Computed values

formula, method, result
Ag(110)/Sr₃BiN(110), r2SCAN+rVV10, shortest nearest-neighbor distance across the interface 2.38 Å; dipole-induced potential shift at the interface 2.41 eV
Pd(100)/SrGd₂O₄(001), r2SCAN+rVV10, shortest nearest-neighbor distance across the interface 2.02 Å; dipole-induced potential shift at the interface 1.31 eV
Ia-3 In2O3(100) on I4/mmm SrO2(001), r2SCAN+rVV10, shortest nearest-neighbor distance across the interface 2.17 Å
P-31m Ta2N(0001) on P41212 TeO2(100), r2SCAN+rVV10, shortest nearest-neighbor distance across the interface 1.98 Å; dipole-induced potential shift at the interface 1.29 eV
CaTa₄O₁₁(101̄2)/ZnGeN₂(100), r2SCAN+rVV10, shortest nearest-neighbor distance across the interface 1.81 Å
Ni₃P(110)/Ca₄Al₆O₁₃(100), r2SCAN+rVV10, shortest nearest-neighbor distance across the interface 1.95 Å; dipole-induced potential shift at the interface 2.29 eV
Ag(111)/NbAs(001), r2SCAN+rVV10, shortest nearest-neighbor distance across the interface 2.77 Å
Fm-3m Cu(110) on Pnma SrGd2O4(001), r2SCAN+rVV10, shortest nearest-neighbor distance across the interface 1.97 Å; dipole-induced potential shift at the interface 1.67 eV